Calculated properties

With SevenNet-l3i5 (machine-learned potential), we obtain for CsAlF₄ in No. 119 a conventional cell volume (12 atoms) of 250.6 Å³.

Calculations on KCuTe₂ in No. 66 with r²SCAN yield a conventional cell volume (Z = 4) of 469.1 Å³ and a volume per atom of 29.32 Å³.

With GGA-PBE, we obtain for ScVC₂ in No. 166 a conventional cell volume (hexagonal axes, 12 atoms) of 126.2 Å³.

Calculations on ZrSeS₄ in No. 10 with r²SCAN+D3(BJ) yield a conventional cell volume (Z = 1) of 132.5 Å³.

Calculations on Nb3CN2 in P-3m1 with GGA-PBEsol yield a conventional cell volume (6 atoms) of 64.05 Å³.

With r²SCAN, we obtain for LaCoGe₂Si in No. 107 a conventional cell volume of 179.7 Å³ and a number of formula units Z of 2.

Calculations on Sn₂ZrNbO₆ in No. 160 with MACE-MPA-0 (machine-learned potential) yield a conventional cell volume (hexagonal axes) of 449.9 Å³ and a number of formula units Z of 3.

With PBE+U, we obtain for EuSi4O9 in P-6c2 a conventional cell volume (28 atoms) of 343.6 Å³.